Calculated properties

## CsK2Ag3Sb2 (R-3m)
r²SCAN+rVV10 results
cell volume V (hexagonal axes): 761.3 Å³
number of atoms in the cell: 24

## calcium hexafluoroplatinate (R-3)
PET-OMAD-S (machine-learned potential) results
cell volume V (hexagonal axes, 24 atoms): 367.2 Å³

## Sm4GaSbS9 (Aea2)
GGA-PBEsol results
cell volume V (120 atoms): 2650 Å³

## Rb2K5Li5Ba5Zn6GeF36 (Cm)
r²SCAN results
cell volume V (120 atoms): 1630 Å³

## RbBaSb (P63/mmc)
LAK results
cell volume V (Z = 2): 252.2 Å³

## ScIrH (P4/mmm)
r²SCAN results
cell volume V: 35.88 Å³
number of atoms in the cell: 3

## CuMg2GaSe4 (I-42m)
r²SCAN results
cell volume V (16 atoms): 384.3 Å³

## HfTiZr4Si4 (P4/m)
HSE results
cell volume V: 179.8 Å³
number of atoms in the cell: 10

## LaCuAl5 (P4/mmm)
SCAN+rVV10 results
cell volume V (Z = 1): 132.2 Å³

## LaAc3Cr4O12 (Pm)
r²SCAN+U results
cell volume V: 243.2 Å³
number of formula units Z: 1

## platinum silicide (P213)
PET-OMat-S (machine-learned potential) results
cell volume V (Z = 4): 122.9 Å³

## Ta2WH2 (Imm2)
r²SCAN results
cell volume V: 113.3 Å³
number of atoms in the cell: 10

## Mg10TlGa (C2)
r²SCAN results
cell volume V (Z = 2): 522.8 Å³
volume per atom: 21.78 Å³

## GaAlNAs (R3m)
PET-OMAD-S (machine-learned potential) results
cell volume V (hexagonal axes): 390.4 Å³
number of formula units Z: 6
volume per atom: 16.27 Å³

## GdYRh2Ga (Imm2)
r²SCAN results
cell volume V (10 atoms): 201.0 Å³

## triiron silicide (Pm-3n)
PET-OMat-S (machine-learned potential) results
cell volume V: 90.88 Å³
number of atoms in the cell: 8

## iron tetrapolyvanadate (P-1)
GGA-PBEsol results
cell volume V: 356.2 Å³
number of atoms in the cell: 19

## Ta3AlC (Cmcm)
r²SCAN results
cell volume V (Z = 4): 295.4 Å³
volume per atom: 14.77 Å³

## Sr16TaNb7O24N8 (Amm2)
r²SCAN results
cell volume V: 1658 Å³
number of formula units Z: 2
volume per atom: 14.80 Å³

## FeB-type hafnium monosilicide (Pnma)
LAK results
cell volume V: 138.2 Å³
number of formula units Z: 4

## LaYSeS (R3m)
MS2 results
cell volume V (hexagonal axes): 292.0 Å³
number of atoms in the cell: 12

## CdHg2ZnS4 (Amm2)
GGA-PBEsol results
cell volume V: 378.2 Å³
number of formula units Z: 2

## metatitanic acid (Cm)
r²SCAN+rVV10 results
cell volume V (Z = 4): 229.2 Å³

## palladium
r²SCAN results
cell volume V (4 atoms): 59.96 Å³

## HfPd4Au3 (P4/mmm)
r²SCAN results
cell volume V: 130.7 Å³
number of formula units Z: 1

## CdMgGa4O8 (F-43m)
GGA-PBEsol results
cell volume V: 616.5 Å³
number of formula units Z: 4

## sodium yttrium oxide (P63/mmc)
BEEF-vdW results
cell volume V: 115.6 Å³
number of formula units Z: 2

## GeSiO4 (I-4)
r²SCAN results
cell volume V: 183.4 Å³
number of atoms in the cell: 12
volume per atom: 15.28 Å³

## Mg8CuZn4 (I4/m)
r²SCAN results
cell volume V (26 atoms): 485.4 Å³

## BaGeB2O6 (I4/m)
r²SCAN+rVV10 results
cell volume V (Z = 4): 449.6 Å³

## Co2PtNi2Al3 (Pmm2)
MACE-MPA-0 (machine-learned potential) results
cell volume V: 98.06 Å³
number of formula units Z: 1

## Ca2AuBi (P21/m)
r²SCAN results
cell volume V (8 atoms): 228.3 Å³
volume per atom: 28.54 Å³